EuGaTeO₆ (P3̄1c); r2SCAN meta-GGA; E_hull: 0.0 meV atom⁻¹; E_coh per atom: 4.74 eV atom⁻¹; density ρ: 6.48 g cm⁻³; heat of formation with spin-orbit effects included: -2.040 eV atom⁻¹
Mg₂AsN₃ (Cmc2₁); r2SCAN meta-GGA; max. EO coefficient rij: 1.56 pm/V; maximum electro-optic figure of merit n³r: 15.4 pm/V; largest n³r divided by the dielectric constant along the field: 1.46 pm/V
Cs₂Pu₂HfSe₆ (C2/m); r²SCAN+rVV10 shifted to the HSE06 gap; calculated absorption edge offset above Eg: 0.81 eV; threshold energy for direct absorption of 10 per micrometer: 2.64 eV; direct absorption coefficient at 589 nm: 0.00 per μm; maximum theoretical PV efficiency for a 0.5-micrometer-thick absorber (direct absorption only): 9.3 %
Ca₂InSi₂ (Cmmm); r2SCAN meta-GGA; C44: 32.7 GPa; C55: 48.9 GPa; C66: 29.8 GPa
TiRhCu (C2/c), +4.5% (010) biaxial strain; AM05; DOS near EF (about ±0.2 eV): 0.566 states/eV per atom
Al₅N₂PAs₂ (R3m), P = 8 GPa; GGA-PBEsol; minimum optical phonon frequency ω_min at the Γ point (imaginary modes negative): 34.60 1/cm
Ba₈Ag₂Zn (C2/m); r2SCAN meta-GGA; saturation magnetisation μ_0M_s: 0.016 T; spin polarization P at the Fermi energy: 19 %
Ba2AgZnN (P21/m); r²SCAN+rVV10; C44: 13.8 GPa; C55: 14.8 GPa; C66: 9.0 GPa; C15: -4.8 GPa; C25: -2.2 GPa
BaYAu (P4/nmm); r2SCAN meta-GGA; hyperbolic spectral bandwidth Δ(ħω): 0.00 eV; average imaginary part of the interband relative permittivity (800–2500 nm): 19
BeTe (R-3m); r²SCAN+rVV10; conduction-band density-of-states effective mass: 1.3 m_e; Nc at 300 K: 3.8e+19 cm^-3; gap to the next-higher conduction band: 0.36 eV; valence-band hole effective mass: 0.51 m_e; hole DOS mass mdh: 1.5 m_e; NV (300 K): 4.6e+19 cm^-3
Cd₂Ge₇O₁₆ (P4̄b2); r2SCAN meta-GGA; average Bader volume per Cd atom: 14.8 Å³; average Bader volume per Ge atom: 7.0 Å³; average Bader volume per O atom: 13.6 Å³
VTaRh₆ (P4/mmm); PET-MAD-S 1.6 (machine-learned potential) (remark: without LO-TO splitting); highest-frequency Γ mode without LO–TO splitting: 243 1/cm